Computed values

At the PBEsol level, orthorhombic In2GeO (Fdd2) shows a unit cell volume of 690.7 Å³ and a number of atoms in the cell of 32.
According to PBEsol, rutile NbO2 has a cell volume V (6 atoms) of 69.89 Å³.
According to r²SCAN, tetragonal Ga3Pd12Ta (P4/mmm) has a cell volume V of 237.1 Å³, a number of formula units Z of 1 and a volume per atom of 14.82 Å³.
According to r²SCAN, tetragonal Th2SrN2F4 (P4/nmm) has a unit-cell volume of 289.3 Å³ and a number of atoms in the cell of 18.
According to r²SCAN, tetragonal Ni9NbTaTi (P4mm) has a unit cell volume (Z = 1) of 142.9 Å³.
At the r²SCAN level, tetragonal TiCaN2 (I-42d) shows a unit cell volume of 228.8 Å³, a number of formula units Z of 4 and a volume per atom of 14.30 Å³.
According to PBE, orthorhombic NiPdPtFe (Pmm2) has a volume of the unit cell (12 atoms) of 163.7 Å³ and a volume per atom of 13.64 Å³.
According to r²SCAN, rhombohedral AlTlPm2Li4 (R-3m) has a unit cell volume (hexagonal axes) of 488.2 Å³, a number of atoms in the cell of 24 and a volume per atom of 20.34 Å³.
According to PET-OMAD-S (machine-learned potential), tetragonal InCu2Au (P4/mmm) has a unit-cell volume of 60.14 Å³ and a number of formula units Z of 1.
According to MACE-MPA-0 (machine-learned potential), rhombohedral HTaO3 (R-3c) has a unit cell volume (hexagonal axes, 30 atoms) of 276.4 Å³.
According to r2SCAN+rVV10, monoclinic TiKPSe5 (C2/m) has a unit-cell volume (Z = 4) of 881.0 Å³.
According to r²SCAN, BeF2 (I-43m) has a unit cell volume of 576.0 Å³ and a number of formula units Z of 12.
At the HISS+SOC level, tetragonal Mo2TiTa3 (P4/mmm) shows a conventional cell volume of 101.6 Å³ and a number of atoms in the cell of 6.
According to r2SCAN+rVV10, orthorhombic MgTe2F10 (Ibam) has a cell volume V (52 atoms) of 702.0 Å³.
At the SevenNet-0 (machine-learned potential) level, cubic Sc4ZnCdO8 (F-43m) shows a volume of the conventional unit cell of 720.8 Å³, a number of formula units Z of 4 and a volume per atom of 12.87 Å³.
At the PBEsol level, hexagonal MgCsCl3 (P63/mmc) shows a volume of the conventional unit cell of 275.6 Å³ and a number of formula units Z of 2.